r²SCAN predicts that the LaRhF₆ (011̄2) surface in R3̄, no. 148 has a surface formation energy of 0.5 J/m2.
r²SCAN predicts that the (101) surface of AgZn2AlSe4 in I-42m (ending in half a plane of Ag over Se) has a surface formation energy of 0.5 J/m2.
r²SCAN predicts that the RhSn (001) surface in Pnma, no. 62 has a surface formation energy of 1.3 J/m2.
r2SCAN+rVV10 predicts that the (113) surface of Y4In2Se7 in C2/m (remark: perhaps lowered by a distortion) has a surface formation energy of 0.7 J/m2.
r²SCAN predicts that the AcGaO₃ (110) surface in Pm3̄m, no. 221 has a surface formation energy of 1.4 J/m2.
DFT-LDA predicts that the AgCuZn₂ (100) surface in I4̄m2, no. 119 (9.3 Å thick) (remark: doubtful: it includes the strain energy of another functional's geometry) has a surface formation energy of 1.5 J/m2.
r²SCAN gives the (31-2) surface of Zr4N5 in C2/m (ending in N over Zr4N3) a surface formation energy of 1.4 J/m2.
r2SCAN+rVV10 predicts that the (100) surface of Cs3SbS3 in P213 (ending in S over 2 Cs) has a surface formation energy of 0.2 J/m2.